Calculated properties

Lu$_{3}$Pd$_{6}$Ag$_{2}$Au (C2/m); PBEsol; unit cell volume (24 atoms): 402.7 Å³
V$_{3}$Pt (Pm-3m); SevenNet-l3i5 (machine-learned potential); cell volume (4 atoms): 56.30 Å³
Au2InBi (Pm); r2SCAN; volume of the unit cell (Z = 1): 92.44 Å³
half-Heusler MgNiSb (F-43m); PET-OMAD-S (machine-learned potential); unit cell volume (12 atoms): 217.3 Å³
Cu3Au-type HfPt$_{3}$; r2SCAN; conventional cell volume: 64.32 Å³; number of atoms in the cell: 4
W$_{3}$TiN$_{4}$ (Pm); PET-MAD-S 1.6 (machine-learned potential); unit-cell volume (Z = 1): 92.44 Å³
RhSn$_{2}$ (Fm-3m); mBEEF; cell volume V (12 atoms): 251.3 Å³
CuAlAsI (R3m); PBE+D3; unit cell volume (hexagonal axes, 12 atoms): 284.5 Å³
Cs$_{4}$Mg$_{3}$F$_{10}$ (I4/mmm); r2SCAN; volume of the unit cell: 552.5 Å³; number of formula units Z: 2; volume per atom: 16.25 Å³
CoCu (P63/mmc); EAM (force field); unit-cell volume (Z = 2): 45.57 Å³
InGeTe (R-3m); r²SCAN+rVV10; unit cell volume (hexagonal axes, Z = 6): 559.8 Å³
Li$_{3}$Ni$_{2}$RuO$_{6}$ (C2); r²SCAN+U; volume of the unit cell: 213.4 Å³; number of atoms in the cell: 24; volume per atom: 8.890 Å³
In$_{2}$AlSb$_{3}$ (I-4m2); PBE; unit cell volume (Z = 2): 415.5 Å³; volume per atom: 34.63 Å³
Ba2TiPbO6 (P4/mmm); PBE; volume of the conventional unit cell (10 atoms): 146.7 Å³; volume per atom: 14.67 Å³
Hf$_{4}$CN$_{3}$ (Pmmm); TM; cell volume V (8 atoms): 93.30 Å³
In$_{3}$S$_{4}$ (P-3m1); r2SCAN; unit cell volume (7 atoms): 183.1 Å³
Ni$_{2}$SnSb (P-6m2); r2SCAN; volume of the unit cell (Z = 1): 67.96 Å³
Mg$_{3}$SeO$_{2}$ (Cmc2$_{1}$); PBEsol; conventional cell volume: 364.7 Å³; number of formula units Z: 4
AgZnAl$_{6}$ (Amm2); r2SCAN; volume of the unit cell: 256.6 Å³; number of formula units Z: 2; volume per atom: 16.04 Å³
Al2GaInBSb5 (Cm); r2SCAN; unit-cell volume: 558.0 Å³; number of formula units Z: 2; volume per atom: 27.90 Å³
Lu$_{2}$Cu$_{2}$SrPbTe$_{6}$ (Amm2); AM05; volume of the conventional unit cell: 661.3 Å³; number of atoms in the cell: 24; volume per atom: 27.55 Å³
Ca$_{6}$TiO$_{8}$ (Fm-3m); r2SCAN; volume of the unit cell (60 atoms): 834.6 Å³
SrNb$_{2}$O$_{6}$ (P-31m); PBEsol; cell volume: 127.5 Å³; number of atoms in the cell: 9
Sn2BiTaO6 (Fm-3m); LDA; unit cell volume: 591.8 Å³; number of atoms in the cell: 40